DFT-PBE gives cubic C₂LiNi₆Sc (space group #225) a conventional cell volume (Z = 4) of 445.2 Å³.
DFT (LDA) predicts that LaRu2Ga3 (space group P6/mmm) has a unit cell volume of 102.4 Å³ and a number of atoms in the cell of 6.
r²SCAN+rVV10 gives ZrBrCl (space group C2/m) a unit cell volume of 286.7 Å³, a number of formula units Z of 4 and a volume per atom of 23.89 Å³.
r²SCAN+D3(BJ) gives monoclinic HfTe₄Ti (space group #10) a cell volume of 173.4 Å³ and a number of formula units Z of 1.
DFT-r2SCAN gives orthorhombic AsCs₂InTe (space group #46) a unit cell volume (20 atoms) of 881.4 Å³.
PET-MAD-S 1.6+D3(BJ) (machine-learned potential) predicts that triclinic C₁₈H₁₂Br₄ (space group #2) has a unit cell volume (Z = 1) of 431.1 Å³.
DFT-r2SCAN gives rhombohedral Ca₄HIN₂ (space group #166) a unit cell volume (hexagonal axes, Z = 3) of 463.8 Å³ and a volume per atom of 19.32 Å³.
DFT (LDA) gives orthorhombic O₄SiTi (space group #65) a unit cell volume (Z = 2) of 106.6 Å³.
DFT-HSE06 gives Ir2NiAgAl4 (space group Cmmm) a unit cell volume of 218.0 Å³, a number of formula units Z of 2 and a volume per atom of 13.63 Å³.
DFT-PBE gives CoAgGe2 (space group Pmn21) a unit cell volume (Z = 2) of 134.2 Å³ and a volume per atom of 16.78 Å³.
RPBE predicts that Y5Si3 (space group P63/mcm) has a cell volume of 404.3 Å³, a number of atoms in the cell of 16 and a volume per atom of 25.27 Å³.
PET-OMat-S (machine-learned potential) gives orthorhombic HfIr₂O₈V (space group #21) a volume of the conventional unit cell of 302.0 Å³ and a number of atoms in the cell of 24.